[r2SCAN meta-GGA] Br2Cl4KMoRb in C2, no. 5: largest spin moment on one atom = 1.502 μB
[r2SCAN meta-GGA] AgCoF4 in Cmmm (remark: not the ground state): largest spin moment on one atom = 3.083 μB